Computed values

KGaCl3 [P21/c] by r2SCAN+rVV10 -> electric field gradient (EFG) Vzz at potassium nuclei 1.16 ×10²¹ V/m², ηQ(K) 0.99, absolute value of eQV_zz/h at the potassium nucleus 1.68 MHz, position of the highest-frequency peak in the potassium NQR spectrum 0.970 MHz, electric field gradient (EFG) Vzz at gallium nuclei -9.53 ×10²¹ V/m², ηQ(Ga) 0.25
Ti4BBi2 [I4/mcm] by r²SCAN -> electric field gradient (EFG) Vzz at titanium nuclei -1.55 ×10²¹ V/m², ηQ(Ti) 0.68, absolute value of eQV_zz/h at the titanium nucleus 9.24 MHz, position of the highest-frequency peak in the titanium NQR spectrum 1.88 MHz, electric field gradient (EFG) Vzz at boron nuclei 1.17 ×10²¹ V/m², ηQ(B) 0.00
Nb2VFe [P4/mmm] by r²SCAN -> electric field gradient (EFG) Vzz at niobium nuclei 1.75 ×10²¹ V/m², ηQ(Nb) 0.81, absolute value of eQV_zz/h at the niobium nucleus 13.5 MHz, position of the highest-frequency peak in the niobium NQR spectrum 2.13 MHz, electric field gradient (EFG) Vzz at vanadium nuclei -1.95 ×10²¹ V/m², ηQ(V) 0.00
YScAu4 [P4/mmm] by r²SCAN -> electric field gradient (EFG) Vzz at scandium nuclei -0.64 ×10²¹ V/m², ηQ(Sc) 0.00, absolute value of eQV_zz/h at the scandium nucleus 3.43 MHz, position of the highest-frequency peak in the scandium NQR spectrum 0.735 MHz
BaSrZnF6 [P-31c] by r²SCAN -> electric field gradient (EFG) Vzz at barium nuclei -0.64 ×10²¹ V/m², ηQ(Ba) 0.00, absolute value of eQV_zz/h at the barium nucleus 3.66 MHz, position of the highest-frequency peak in the barium NQR spectrum 1.83 MHz, electric field gradient (EFG) Vzz at strontium nuclei 7.36 ×10²¹ V/m², ηQ(Sr) 0.00
Cu3(CO3)2(OH)2 [P21/c] by r2SCAN+U -> electric field gradient (EFG) Vzz at hydrogen nuclei 3.81 ×10²¹ V/m², ηQ(H) 0.02, absolute value of eQV_zz/h at the hydrogen nucleus 0.263 MHz, position of the highest-frequency peak in the hydrogen NQR spectrum 0.199 MHz, electric field gradient (EFG) Vzz at carbon nuclei 2.70 ×10²¹ V/m², ηQ(C) 0.13
KBaNbS4 [Pnma] by r2SCAN+rVV10 -> electric field gradient (EFG) Vzz at potassium nuclei 0.72 ×10²¹ V/m², ηQ(K) 0.44, absolute value of eQV_zz/h at the potassium nucleus 1.04 MHz, position of the highest-frequency peak in the potassium NQR spectrum 0.538 MHz, electric field gradient (EFG) Vzz at barium nuclei 7.43 ×10²¹ V/m², ηQ(Ba) 0.96
PbHClF2 [P21/m] by r²SCAN -> electric field gradient (EFG) Vzz at chlorine nuclei -2.53 ×10²¹ V/m², ηQ(Cl) 0.68, absolute value of eQV_zz/h at the chlorine nucleus 5.01 MHz, position of the highest-frequency peak in the chlorine NQR spectrum 2.69 MHz